Simulation summary

With r²SCAN+rVV10, we obtain for Sr2AuP2 (C2/m, #12) a hull distance of 71 meV per atom, a cohesive energy of 4.02 eV per atom, a D(E_F) of 0.04 per eV per atom, an unenhanced Sommerfeld coefficient γ of 0.50 mJ/(mol K²), a theoretical density of 5.94 g/cm³ and a formation enthalpy with spin-orbit coupling of -1.066 eV per atom.

Calculations on NaCu6Se4 (R-3m, #166) with r2SCAN yield a hull distance of 43 meV per atom, a cohesive energy of 3.44 eV per atom, a D(E_F) of 0.34 per eV per atom, an unenhanced Sommerfeld coefficient γ of 8.8 mJ/(mol K²) and a theoretical density of 6.16 g/cm³.

Calculations on ScHf2Co4Ge4 (Immm, #71) with r2SCAN yield a hull distance of 0.0 meV per atom, a cohesive energy of 5.22 eV per atom, a D(E_F) of 0.58 per eV per atom, an unenhanced Sommerfeld coefficient γ of 15.0 mJ/(mol K²), a theoretical density of 9.49 g/cm³ and a formation enthalpy with spin-orbit coupling of -0.566 eV per atom.

Calculations on V4CrIr5 (P4/mmm, #123) with PBEsol+DMFT yield a Sommerfeld coefficient γ of 34.58 mJ/(mol K²).